Calculated properties

Ni (111)/ZnTiO3 (10−14) interface
functional: r2SCAN+rVV10 with HSE06 band edges
electron barrier: 1.56 eV

a-GaO0.91N0.39/GaN stack
functional: r2SCAN with hybrid band edges
remark: a learned potential made the glass; this method failed a lab check: barrier for electrons
electron barrier: 0.157 eV

V (100)/single-layer h-BN
functional: r2SCAN+rVV10 with HSE06 band edges
electron barrier: 1.988 eV
hole barrier: 3.632 eV

Al3Sc (111)/BeO (10−10) interface
functional: r2SCAN+rVV10 with HSE06 band edges
electron barrier: 4.70 eV

Ta3B2 (100)/LaSeF (10-10) contact
functional: r2SCAN+rVV10 with HSE06 band edges
remark: this method failed a lab check: a barrier's change between two metals on one substrate
electron barrier: -0.0388 eV
hole barrier: 2.49 eV

a-Zr0.6Ta0.4O2.2/GaN stack
functional: r2SCAN with hybrid band edges
remark: a learned potential made the glass; this method failed a lab check: barrier for electrons
electron barrier: 1.252 eV

CdS (10-10) with an ErAs overlayer
functional: r2SCAN with HSE06 band edges
remark: this method failed a lab check: a barrier's change between two contacts on one III–V crystal; this method failed a lab check: a barrier's change between two nitrides or other such compounds on Si or Ge; 4f levels left out
electron barrier: 0.868 eV
hole barrier: 1.30 eV

TaN (11-20) [P-62m]/CaTe (100) contact
functional: r2SCAN+rVV10 with HSE06 band edges
remark: this method failed a lab check: a barrier's change between two metals on one substrate
electron barrier: 1.87 eV
hole barrier: 0.157 eV

a-Hf0.8Ca0.2O1.8/4H-SiC stack
functional: r2SCAN with hybrid band edges
remark: a learned potential made the glass; this method failed a lab check: barrier for electrons
electron barrier: 0.711 eV

TaC (100)/ZnO (10-10) contact
functional: r2SCAN+rVV10 with HSE06 band edges
remark: this method failed a lab check: a barrier's change between two metals on one substrate
electron barrier: -0.0945 eV
hole barrier: 2.62 eV

CuPd (110)/baddeleyite-type HfO2 (111) interface
functional: r2SCAN+rVV10 with HSE06 band edges
electron barrier: 2.23 eV

Ru (0001)/single-layer α-In2Se3 (tetrahedral In down)
functional: r2SCAN+rVV10 with HSE06 band edges
remark: the sheet didn't stay whole; this method failed a lab check: a barrier's change between two contacts, against spectra
electron barrier: -0.0253 eV
hole barrier: 1.56 eV

As (0001)/single-layer GeS
functional: r2SCAN+rVV10 with HSE06 band edges
remark: this method failed a lab check: a barrier's change between two contacts, against spectra
electron barrier: 1.23 eV
hole barrier: 1.17 eV

Pd7Se2 (001)/WSe2 (0001) contact
functional: r2SCAN+rVV10 with HSE06 band edges
remark: this method failed a lab check: a barrier's change between two metals on one substrate
electron barrier: 0.77 eV
hole barrier: 0.64 eV

Al3Sc (111)/SrHfO3 (001) interface
functional: r2SCAN+rVV10 with HSE06 band edges
electron barrier: 1.40 eV

AlGaN2 (0001) with a LaPt5 overlayer
functional: r2SCAN with HSE06 band edges
remark: this method failed its lab check
electron barrier: 2.10 eV
hole barrier: 2.08 eV

Ta2C (01-11)/CdZnTe2 (100) [zincblende (110)] contact
functional: r2SCAN+rVV10 with HSE06 band edges
remark: this method failed a lab check: a barrier's change between two metals on one substrate
electron barrier: 0.25 eV
hole barrier: 1.28 eV

Ir (111)/La2O3 (0001) interface
functional: r2SCAN+rVV10 with HSE06 band edges
electron barrier: 2.92 eV

GaSb (110) with a Ca overlayer
functional: r2SCAN with HSE06 band edges
remark: this method failed a lab check: a barrier's change between two contacts on one III–V crystal; this method failed a lab check: a barrier's change between two nitrides or other such compounds on Si or Ge
electron barrier: 0.35 eV
hole barrier: 0.19 eV

NdCd (110)/CdZnTe2 (100) [zincblende (110)] contact
functional: r2SCAN+rVV10 with HSE06 band edges
remark: this method failed a lab check: a barrier's change between two metals on one substrate; 4f levels left out
electron barrier: 0.42 eV
hole barrier: 1.11 eV

AlGaAs2 (001) with a VPt2 overlayer
functional: r2SCAN with HSE06 band edges
remark: this method failed its lab check
electron barrier: 0.98 eV
hole barrier: 0.76 eV

δ-NbN (100)/cubic C (100) contact
functional: r2SCAN+rVV10 with HSE06 band edges
remark: this method failed a lab check: a barrier's change between two metals on one substrate
electron barrier: 4.48 eV
hole barrier: 0.823 eV

Pt2Si (100)/Cu2S (101) contact
functional: r2SCAN+rVV10 with HSE06 band edges
remark: this method failed a lab check: a barrier's change between two metals on one substrate
electron barrier: 0.71 eV
hole barrier: 0.60 eV

AlSb (110) with a Lu overlayer
functional: r2SCAN with HSE06 band edges
remark: this method failed a lab check: a barrier's change between two contacts on one III–V crystal; this method failed a lab check: a barrier's change between two nitrides or other such compounds on Si or Ge
electron barrier: 0.667 eV
hole barrier: 0.904 eV